1. niccolite (nickel arsenide): MACE-MPA-0 (machine-learned potential) unit cell volume 58.48 Å³, number of formula units Z 2
2. PtGe (platinum monogermanide) [P63mc]: r2SCAN meta-GGA unit cell volume 72.32 Å³, number of formula units Z 2
3. BaCaPt2Ga2 [C2/m]: MACE-MPA-0 (machine-learned potential) unit cell volume (12 atoms) 291.9 Å³, volume per atom 24.32 Å³
4. GeSiZr4 [I422]: AM05 unit cell volume 229.9 Å³, number of atoms in the cell 12, volume per atom 19.16 Å³
5. InSnAs [F-43m]: PET-OMat-S (machine-learned potential) unit cell volume (Z = 4) 362.7 Å³
6. Cu2InO6Ru [P-1]: r2SCAN meta-GGA unit cell volume 223.6 Å³, number of atoms in the cell 20
7. Mg2P2Zn [P21/c]: HSEsol unit cell volume 360.8 Å³, number of formula units Z 4, volume per atom 18.04 Å³
8. AgBi3 [Pnma]: r2SCAN+rVV10 unit cell volume 455.0 Å³, number of formula units Z 4
9. Cu3SSeTl [C2/m]: r2SCAN meta-GGA unit cell volume (Z = 4) 454.4 Å³, volume per atom 18.93 Å³
10. Ca2Cd3Mg [P63/mmc]: DFT (PBEsol) unit cell volume 296.0 Å³, number of formula units Z 2, volume per atom 24.67 Å³
11. CaCd2ClHHg2O5 [R-3m]: HSE06+D3 unit cell volume (hexagonal axes) 1150 Å³, number of formula units Z 6, volume per atom 15.97 Å³
12. AuCu4In3 [Pmm2]: HISS+SOC unit cell volume (8 atoms) 147.6 Å³
13. GaSn7Tl [P-43m]: r2SCAN+rVV10 unit cell volume (Z = 1) 293.6 Å³, volume per atom 32.62 Å³
14. Cd2GeP4Sn [C2]: SG4 unit cell volume 375.3 Å³, number of formula units Z 2, volume per atom 23.46 Å³
15. AlAu2GaZr2 [P-4m2]: N12 unit cell volume 121.1 Å³, number of formula units Z 1, volume per atom 20.18 Å³
16. ScPd [Pm-3m]: r2SCAN meta-GGA unit cell volume 35.76 Å³, number of formula units Z 1, volume per atom 17.88 Å³